Calculated properties

Crystal; Symmetry; System; observed; Method; Remark; Result
(100)-oriented tetragonal Ga6Sn surface; P4/nbm; 8.6 Å thick; -; HSE03; -; calculated band gap 0.00 eV
Li2MnV(PO4)2; P21/m; -; -; r2SCAN+U; -; electron effective mass 0.61 m_e
hexagonal Ni12Pd2Si7; P-6; -; -; r²SCAN; -; states at the Fermi level 0.33 per eV per atom
Zn(AsF6)2; P-1; -; -; r2SCAN+rVV10; -; calculated band gap 5.35 eV
cubic mercury chromium sulfide (HgCr2S4); Fd-3m; -; -; DFT-LDA; -; highest phonon at Γ with LO-TO splitting 391 cm⁻¹
tetragonal Ca3LaFe4C4; I4mm; -1.5% equibiaxial strain in (100); -; SevenNet-0 (machine-learned potential); -; lowest optical phonon at the zone centre (negative if imaginary) 64.94 cm⁻¹
monoclinic Ca2CoO3; C2/m; -; -; PET-OMat-S (machine-learned potential); not the ground state; bulk modulus 117 GPa
monoclinic C13H13N3O4; P21; -; -; r2SCAN+rVV10; -; volume 9.0 Å³/atom
hexagonal Sc2BiAs; P63/mmc; -; -; r²SCAN; -; mean interband ε2 from 800 to 2500 nm 13
SrSn2Bi; Cmcm; (131) surface; -; r2SCAN+rVV10; -; surface energy 0.54 J/m2
monoclinic strontium peroxide (SrO2); C2/c; temperature: 300 K; -; r²SCAN; -; "lattice thermal conductivity 3.7 W/(m K); isotopically pure lattice thermal conductivity 3.7 W/(m K); lattice thermal conductivity in 100 nm grains 3.0 W/(m K); lattice thermal diffusivity 1.6 mm²/s; isochoric heat capacity 2.31 MJ/(m³ K); heat capacity weighted anharmonic linewidth percent of frequency 3.6"
PtSi; R-3m; -; PtSi (MnP type, Pnma): density 12.394 g/cm³ (X-ray density); r²SCAN; -; "shear modulus 33.3 GPa; Young's modulus 93.9 GPa; Poisson ratio 0.41; density 11.5 g/cm³; hydrostatic bulk modulus 172 GPa; universal anisotropy index 9.8"
tetragonal InZrN2; P4/mmm; -; -; HSE; -; calculated band gap 0.00 eV
monoclinic Cs2NpO2(SO4)2; P21/c; -; -; r2SCAN+U; -; "electrons per atom (filled shells, S 3p) 1.2; band centre from the valence band top (filled shells, S 3p) -5.90 eV; electrons per atom (filled shells, O 2p) 4.7; band centre from the valence band top (filled shells, O 2p) -2.66 eV"
tetragonal Ni4Ag4Ge; I4/mmm; -; -; optB88-vdW; -; "density of states within about 0.2 eV of the Fermi level 0.939 states/eV per atom; spin polarisation near the Fermi level -26.34 %; largest spin moment on one atom 0.161 μB"
orthorhombic SrCaAgAu; Amm2; -; -; r²SCAN; -; "unscreened plasma energy of free electrons 4.44 eV; least unscreened plasma energy over polarisations 3.86 eV; lowest plasmon 7.97 eV; plasmonic quality −ε1/ε2 at 633 nm 0.46; sunlight absorbed by an opaque piece 37 %; daylight through a 10 nm film 43 %"